r2SCAN+D3(BJ) gives rhombohedral MgHgS2 [R-3m] a hole effective mass mh* harmonically averaged over directions of 1.012 m_0.
r2SCAN+rVV10 gives rhombohedral CaLaNi2 [R3m] (remark: metallic, and in good metals electrons carry most of the heat) a ratio of bulk modulus to shear modulus of 2.63, a longitudinal speed of sound of 3.46 km s⁻¹, a shear-wave speed cs of 1.74 km s⁻¹, a Debye velocity of 1.95 km s⁻¹, a Debye temperature θD of 197 K and a minimum lattice thermal conductivity of 0.45 W m-1 K-1.
hybrid DFT (HSE06) predicts that monoclinic KLi3Th2Se6 [C2/m] has a calculated min. direct gap of 2.57 eV, a calculated E_gap with SO coupling of 2.45 eV and a calculated direct band gap with SOC of 2.53 eV.
r2SCAN+rVV10 with HSE06 band edges predicts that a trigonal La2O3(0001)/cubic SrN2O6(111) heterostructure has a valence band step from SrN2O6 to La2O3 of 2.12 eV and a conduction band step from SrN2O6 to La2O3 of 1.61 eV.
r2SCAN+U gives trigonal Rb3Cu2NiCl9 [P-3m1] a NN Cu–Cl separation of 2.42 Å, a NN Ni–Cl separation of 2.42 Å and a NN Rb–Cl separation of 3.43 Å.
rSCAN gives hexagonal Co3Ni [P-6m2] (+1% (0001) biaxial strain) a net magnetic moment μ of 1.48 μB per atom.
DFT (r2SCAN) predicts that tetragonal YMgPt2 [P4/mmm] has an ωp of 6.54 eV, a r.m.s. Fermi speed of 9.14 ×10⁵ m/s, a ρ·λ of 11.1 ×10⁻¹⁶ Ω m², a ħω_p,min of 5.76 eV, a largest principal plasma frequency of 6.90 eV and a ρ × λ (best axis) of 10.1 ×10⁻¹⁶ Ω m².
MS-B86bl predicts that SrFeCoSi2 [I-4m2] (+0.75% biaxial strain in the (001) plane) has a volume per atom of 17.0 Å³ per atom.
r2SCAN+rVV10 with HSE06 band edges predicts that the Hf(10-10)–1L-HfSe2 interface (remark: this method failed a lab check: a barrier's change between two contacts, against spectra) has an n-type Schottky barrier height of 0.190 eV and a p-type Schottky barrier height of 0.946 eV.
DFT (r2SCAN) predicts that hexagonal TmRu3B2 [P6/mmm] has an unscreened intraband plasma energy of 4.55 eV, a smallest eigenvalue of the unscreened plasma frequency tensor of 3.89 eV, a plasmonic quality factor −ε1/ε2 at 633 nm of 0.24, an αs (opaque sample) of 38 %, a visible light transmission (VLT) through a 10 nm film of 33 % and an interband ε2 averaged over 800–2500 nm of 43.
r2SCAN shifted to the HSE06 gap predicts that K2NaGa3F12 [R-3m] has a photon energy at which the direct absorption coefficient reaches 1 μm⁻¹ of 8.10 eV, a calculated absorption onset energy minus bandgap of 0.30 eV, a photon energy at which the direct absorption coefficient reaches 10 μm⁻¹ of 8.92 eV, an α_dir(589 nm) of 0.00 per μm and an ideal solar conversion efficiency of a 0.5 micron thick PV cell without phonon-assisted absorption of 0.0 %.
DFT (r2SCAN) gives orthorhombic ScTaRh2Sb2 [Pmn21] a zz component of the Sc electric-field-gradient tensor in its principal axis system of 1.12 ×10²¹ V/m², a η of the EFG at Sc of 0.28, an abs(CQ) for Sc of 5.96 MHz, a highest nuclear quadrupole resonance frequency of scandium of 1.27 MHz, a zz component of the Ta electric-field-gradient tensor in its principal axis system of -2.98 ×10²¹ V/m² and a η of the EFG at Ta of 0.82.